Within DFT-r2SCAN, rhombohedral Sc4CoRu2Ga [R-3m, No. 166] is found to have a number of electrons in occupied 4s states per Ga atom of 1.2, a gallium 4s band centre (filled states only, Fermi level at zero) of -6.79 eV, a number of electrons in occupied 4p states per Ga atom of 2.6 and a gallium 4p band centre (filled states only, Fermi level at zero) of -2.35 eV.